Q: What does DFT (PBEsol) give for tetragonal P2 Sc1 Ti2 Zr1 (I4mm)?
A: The unit cell volume is 191.9 Å³, the number of atoms in the cell is 12 and the volume per atom is 15.99 Å³.

Task: estimate the rev-vdW-DF2 result for cubic silver (Fm-3m).
Answer: unit cell volume 68.73 Å³, number of atoms in the cell 4 and volume per atom 17.18 Å³

Task: estimate the PET-OMAD-S (machine-learned potential) result for cubic V2 W1 (Fd-3m).
Answer: unit cell volume 330.0 Å³ and number of atoms in the cell 24

Q: What does CHGNet 0.3.0 (machine-learned potential) give for hexagonal manganese sulfide (P63/mmc) (remark: not the ground state; doubtful: it relaxed to a cell whose proportions differ from the given one's by over 8%)?
A: The unit cell volume is 51.99 Å³ and the number of formula units Z is 2.

Task: estimate the r2SCAN meta-GGA result for monoclinic Ba4 I4 Te1 (C2/m).
Answer: volume of the unit cell 842.9 Å³ and number of formula units Z 2

Task: estimate the r2SCAN+D3(BJ)-ATM result for triclinic Br2 I4 In1 Na1 Sr2 (P1).
Answer: unit cell volume 415.1 Å³ and number of atoms in the cell 10

Q: What does MACE-MPA-0 (machine-learned potential) give for ordered Hf0.5Zr0.5O2 (P21)?
A: The volume of the conventional unit cell (12 atoms) is 138.5 Å³ and the volume per atom is 11.55 Å³.

Q: What does PET-MAD-S 1.6 (machine-learned potential) give for rhombohedral Au1 La1 S2 (R-3m)?
A: The volume of the unit cell (hexagonal axes) is 372.1 Å³ and the number of atoms in the cell is 12.

Task: estimate the r2SCAN meta-GGA result for orthorhombic Al1 O1 Ti3 (Cmcm).
Answer: conventional cell volume (20 atoms) 274.0 Å³

Task: estimate the r2SCAN meta-GGA result for rhombohedral Al1 Ga2 Li4 (R-3m).
Answer: unit cell volume (hexagonal axes) 319.8 Å³ and number of atoms in the cell 21

Task: estimate the Stillinger-Weber (force field) result for 6H-zinc sulfide.
Answer: cell volume V (12 atoms) 236.9 Å³ and volume per atom 19.74 Å³

Q: What does PET-OMAD-S+D3(BJ) (machine-learned potential) give for orthorhombic C1 Cs1 N1 S1 (Pnma)?
A: The unit cell volume (Z = 4) is 383.9 Å³ and the volume per atom is 23.99 Å³.

Task: estimate the PET-OMat-S (machine-learned potential) result for PuTe2 (P4/nmm).
Answer: unit cell volume 175.3 Å³ and number of atoms in the cell 6

Task: estimate the r2SCAN+rVV10 result for aurostibite (gold diantimonide).
Answer: conventional cell volume (Z = 4) 300.7 Å³

Q: What does PET-MAD-S 1.6 (machine-learned potential) give for orthorhombic Al6 Ti1 W1 (Cmmm)?
A: The cell volume is 241.9 Å³ and the number of formula units Z is 2.

Q: What does DFT (PBEsol) give for monoclinic Ag3 In1 Sr2 (Cm)?
A: The conventional cell volume (Z = 2) is 306.2 Å³ and the volume per atom is 25.51 Å³.